Compound, Space group, System, Functional, Remark, Result
ZnNiCr4S8, F-43m, "neutral Cr vacancy, Cr-rich", r²SCAN, -, defect formation energy (no ionic relaxation) 5.41 eV; Δμ_tot -6 μB
Y2RuIrGa, Imm2, -, r²SCAN, -, minimum Ru–Ga interatomic distance 2.54 Å; minimum Ir–Ga interatomic distance 2.59 Å; minimum Y–Ru interatomic distance 2.95 Å
NpOs2, Fd-3m, -, r²SCAN, -, mass density 19 g/cm^3
La₂Pd₂O₅, P4₂/m, -, r2SCAN + SOC, "The undoped crystal's own electrons and holes change the coefficient by 10 μV/K or more up to 10¹⁸ per cm³ at 900 K, and the second set's often at heavier doping and lower temperature too. Those values hang on the gap, and on giving electrons and holes the same relaxation time. r2SCAN usually makes a gap too narrow. HSE06 gives these bands a gap of 2.84 eV; The holes are so heavy that they may hop rather than move in bands, which the calculation assumes", undoped electrical conductivity over relaxation time along the a axis at 900 K 0.00080 ×10¹⁸ per Ω m s; undoped conductivity σ along lattice vector c divided by scattering time τ at 900 K 0.0021 ×10¹⁸ per Ω m s
ordered Mg₀.₂Zn₀.₈Ni, P4/mmm, -, r²SCAN, -, heat of formation -0.22 eV/atom
R3̄m RbTmS₂(0001)/R3̄c Al₂O₃(0001) interface, -, -, r2SCAN+rVV10, -, work of separation 0.487 J m-2; smallest cross-interface atomic separation 2.53 Å; interface dipole Δ -2.67 eV
a-Hf₀.₇₉Si₀.₂₁O₁.₇₉₇N₀.₁₃₅, -, -, r2SCAN+rVV10, a learned potential made the glass; this method failed its lab check; its conductivities tend to be low, Allen–Feldman κ at 600 K 0.887 W m⁻¹ K⁻¹
Ba₃SrTa₂O₉, P3̄m1, +2% biaxial strain in the (0001) plane, HSE12s, -, calculated lowest direct band-gap energy E_dir 5.087 eV